Simulation summary

Q: What does r2SCAN+U give for Ca<sub>2</sub>HfVO<sub>6</sub> in P2<sub>1</sub>/c?
A: The K/μ is 1.86, the longitudinal acoustic velocity is 7.36 km/s, the transverse wave speed c<sub>T</sub> is 4.12 km/s, the average speed of sound is 4.58 km/s, the Debye temperature (Θ<sub>D</sub>) is 601 K and the minimal lattice thermal conductivity (k<sub>min</sub>) is 1.7 W/m-K.

Q: What does r2SCAN give for Co<sub>3</sub>Pd<sub>4</sub> in C2/m (remark: metallic, and in good metals electrons carry most of the heat)?
A: The K/μ is 2.76, the longitudinal acoustic velocity is 4.95 km/s, the transverse wave speed c<sub>T</sub> is 2.45 km/s, the average speed of sound is 2.75 km/s, the Debye temperature (Θ<sub>D</sub>) is 343 K and the minimal lattice thermal conductivity (k<sub>min</sub>) is 0.97 W/m-K.

Q: What does r2SCAN give for YPt<sub>4</sub>Ga<sub>6</sub> in P-6m2 (remark: metallic, and in good metals electrons carry most of the heat)?
A: The K/μ is 4.10, the longitudinal acoustic velocity is 4.12 km/s, the transverse wave speed c<sub>T</sub> is 1.77 km/s, the average speed of sound is 2.00 km/s, the Debye temperature (Θ<sub>D</sub>) is 232 K and the minimal lattice thermal conductivity (k<sub>min</sub>) is 0.65 W/m-K.

Q: What does r2SCAN give for Y<sub>2</sub>Cu<sub>4</sub>AlSi<sub>3</sub> in P-4m2 (remark: metallic, and in good metals electrons carry most of the heat)?
A: The K/μ is 1.77, the longitudinal acoustic velocity is 6.09 km/s, the transverse wave speed c<sub>T</sub> is 3.46 km/s, the average speed of sound is 3.84 km/s, the Debye temperature (Θ<sub>D</sub>) is 456 K and the minimal lattice thermal conductivity (k<sub>min</sub>) is 1.1 W/m-K.

Q: What does r2SCAN give for CaZnAs in C2/m?
A: The K/μ is 1.94, the longitudinal acoustic velocity is 4.63 km/s, the transverse wave speed c<sub>T</sub> is 2.56 km/s, the average speed of sound is 2.85 km/s, the Debye temperature (Θ<sub>D</sub>) is 300 K and the minimal lattice thermal conductivity (k<sub>min</sub>) is 0.68 W/m-K.

Task: estimate the r2SCAN+rVV10 result for beta-hafnium nitride bromide.
Answer: K/μ 2.13, longitudinal acoustic velocity 3.38 km/s, transverse wave speed c<sub>T</sub> 1.82 km/s, average speed of sound 2.03 km/s, Debye temperature (Θ<sub>D</sub>) 229 K and minimal lattice thermal conductivity (k<sub>min</sub>) 0.56 W/m-K

Task: estimate the r2SCAN result for Mo6Fe11C5 in C2/m (remark: metallic, and in good metals electrons carry most of the heat).
Answer: K/μ 2.24, longitudinal acoustic velocity 6.31 km/s, transverse wave speed c<sub>T</sub> 3.33 km/s, average speed of sound 3.73 km/s, Debye temperature (Θ<sub>D</sub>) 496 K and minimal lattice thermal conductivity (k<sub>min</sub>) 1.4 W/m-K

Q: What does r2SCAN+rVV10 give for C12H12CdO6 in C2/c?
A: The K/μ is 2.16, the longitudinal acoustic velocity is 3.63 km/s, the transverse wave speed c<sub>T</sub> is 1.94 km/s, the average speed of sound is 2.17 km/s, the Debye temperature (Θ<sub>D</sub>) is 306 K and the minimal lattice thermal conductivity (k<sub>min</sub>) is 0.94 W/m-K.

Q: What does r2SCAN give for Ba<sub>6</sub>Rh<sub>2</sub>PtAg in R3 (remark: metallic, and in good metals electrons carry most of the heat)?
A: The K/μ is 2.97, the longitudinal acoustic velocity is 2.54 km/s, the transverse wave speed c<sub>T</sub> is 1.22 km/s, the average speed of sound is 1.38 km/s, the Debye temperature (Θ<sub>D</sub>) is 121 K and the minimal lattice thermal conductivity (k<sub>min</sub>) is 0.24 W/m-K.

Task: estimate the r2SCAN result for LaNiRhSb2 in P4/nmm (remark: metallic, and in good metals electrons carry most of the heat).
Answer: K/μ 2.42, longitudinal acoustic velocity 4.47 km/s, transverse wave speed c<sub>T</sub> 2.31 km/s, average speed of sound 2.58 km/s, Debye temperature (Θ<sub>D</sub>) 279 K and minimal lattice thermal conductivity (k<sub>min</sub>) 0.67 W/m-K

Q: What does r2SCAN+U give for Al<sub>2</sub>Ti<sub>7</sub>O<sub>15</sub> in P-1 (remark: metallic, and in good metals electrons carry most of the heat)?
A: The K/μ is 2.25, the longitudinal acoustic velocity is 9.05 km/s, the transverse wave speed c<sub>T</sub> is 4.78 km/s, the average speed of sound is 5.35 km/s, the Debye temperature (Θ<sub>D</sub>) is 726 K and the minimal lattice thermal conductivity (k<sub>min</sub>) is 2.2 W/m-K.

Q: What does r2SCAN+rVV10 give for Mn(SeO<sub>4</sub>)<sub>2</sub> in C2/m?
A: The K/μ is 1.91, the longitudinal acoustic velocity is 3.17 km/s, the transverse wave speed c<sub>T</sub> is 1.76 km/s, the average speed of sound is 1.96 km/s, the Debye temperature (Θ<sub>D</sub>) is 246 K and the minimal lattice thermal conductivity (k<sub>min</sub>) is 0.66 W/m-K.

Q: What does r2SCAN give for SnSi23 in Pm-3n (remark: metallic, and in good metals electrons carry most of the heat)?
A: The K/μ is 1.68, the longitudinal acoustic velocity is 7.89 km/s, the transverse wave speed c<sub>T</sub> is 4.54 km/s, the average speed of sound is 5.04 km/s, the Debye temperature (Θ<sub>D</sub>) is 535 K and the minimal lattice thermal conductivity (k<sub>min</sub>) is 1.2 W/m-K.

Task: estimate the r2SCAN result for YPd<sub>7</sub>Te<sub>2</sub> in I4/mmm (remark: metallic, and in good metals electrons carry most of the heat).
Answer: K/μ 4.24, longitudinal acoustic velocity 4.09 km/s, transverse wave speed c<sub>T</sub> 1.73 km/s, average speed of sound 1.96 km/s, Debye temperature (Θ<sub>D</sub>) 219 K and minimal lattice thermal conductivity (k<sub>min</sub>) 0.59 W/m-K

Task: estimate the r2SCAN result for Zr<sub>2</sub>NiAl<sub>3</sub> in R-3m (remark: metallic, and in good metals electrons carry most of the heat).
Answer: K/μ 1.38, longitudinal acoustic velocity 6.93 km/s, transverse wave speed c<sub>T</sub> 4.21 km/s, average speed of sound 4.65 km/s, Debye temperature (Θ<sub>D</sub>) 543 K and minimal lattice thermal conductivity (k<sub>min</sub>) 1.3 W/m-K

Task: estimate the r2SCAN result for AlNbO4 in Pnc2.
Answer: K/μ 2.42, longitudinal acoustic velocity 8.03 km/s, transverse wave speed c<sub>T</sub> 4.15 km/s, average speed of sound 4.64 km/s, Debye temperature (Θ<sub>D</sub>) 640 K and minimal lattice thermal conductivity (k<sub>min</sub>) 1.9 W/m-K

Task: estimate the r2SCAN result for Mg<sub>5</sub>Ag<sub>6</sub>Ge in Immm (remark: metallic, and in good metals electrons carry most of the heat).
Answer: K/μ 3.27, longitudinal acoustic velocity 3.97 km/s, transverse wave speed c<sub>T</sub> 1.85 km/s, average speed of sound 2.08 km/s, Debye temperature (Θ<sub>D</sub>) 237 K and minimal lattice thermal conductivity (k<sub>min</sub>) 0.62 W/m-K

Q: What does r2SCAN give for cobalt mononitride in F-43m (remark: metallic, and in good metals electrons carry most of the heat)?
A: The K/μ is 3.60, the longitudinal acoustic velocity is 6.56 km/s, the transverse wave speed c<sub>T</sub> is 2.95 km/s, the average speed of sound is 3.33 km/s, the Debye temperature (Θ<sub>D</sub>) is 466 K and the minimal lattice thermal conductivity (k<sub>min</sub>) is 1.5 W/m-K.

Q: What does r2SCAN give for Ti<sub>2</sub>TaV<sub>2</sub>B<sub>6</sub> in Cmmm (remark: metallic, and in good metals electrons carry most of the heat)?
A: The K/μ is 1.15, the longitudinal acoustic velocity is 9.06 km/s, the transverse wave speed c<sub>T</sub> is 5.76 km/s, the average speed of sound is 6.33 km/s, the Debye temperature (Θ<sub>D</sub>) is 888 K and the minimal lattice thermal conductivity (k<sub>min</sub>) is 2.5 W/m-K.

Task: estimate the r2SCAN result for CaNiSn<sub>3</sub> in Cmmm (remark: metallic, and in good metals electrons carry most of the heat).
Answer: K/μ 1.91, longitudinal acoustic velocity 4.23 km/s, transverse wave speed c<sub>T</sub> 2.35 km/s, average speed of sound 2.62 km/s, Debye temperature (Θ<sub>D</sub>) 270 K and minimal lattice thermal conductivity (k<sub>min</sub>) 0.60 W/m-K

Task: estimate the r2SCAN+U result for Y<sub>2</sub>V<sub>3</sub>O<sub>9</sub> in P2<sub>1</sub>.
Answer: K/μ 1.85, longitudinal acoustic velocity 7.50 km/s, transverse wave speed c<sub>T</sub> 4.21 km/s, average speed of sound 4.68 km/s, Debye temperature (Θ<sub>D</sub>) 620 K and minimal lattice thermal conductivity (k<sub>min</sub>) 1.7 W/m-K

Q: What does r2SCAN give for SrLaGa in Cmcm?
A: The K/μ is 1.46, the longitudinal acoustic velocity is 3.17 km/s, the transverse wave speed c<sub>T</sub> is 1.90 km/s, the average speed of sound is 2.10 km/s, the Debye temperature (Θ<sub>D</sub>) is 187 K and the minimal lattice thermal conductivity (k<sub>min</sub>) is 0.35 W/m-K.

Q: What does r2SCAN+rVV10 give for C<sub>3</sub>H<sub>7</sub>N<sub>3</sub>O<sub>5</sub> in C2/c?
A: The K/μ is 2.21, the longitudinal acoustic velocity is 4.79 km/s, the transverse wave speed c<sub>T</sub> is 2.55 km/s, the average speed of sound is 2.85 km/s, the Debye temperature (Θ<sub>D</sub>) is 417 K and the minimal lattice thermal conductivity (k<sub>min</sub>) is 1.3 W/m-K.

Task: estimate the r2SCAN result for Tm2OS2 in P21/c.
Answer: K/μ 2.06, longitudinal acoustic velocity 4.76 km/s, transverse wave speed c<sub>T</sub> 2.58 km/s, average speed of sound 2.88 km/s, Debye temperature (Θ<sub>D</sub>) 326 K and minimal lattice thermal conductivity (k<sub>min</sub>) 0.79 W/m-K